We ran HSE on Ba4FeNbO8 [Cmmm] and found that its total magnetic moment per formula unit is 0.00 μB. When hexagonal LiMnP$_3$O$_9$ [P$\bar{6}$c2] is calculated with r2SCAN+U, the net magnetic moment is 0.00 μB/formula unit.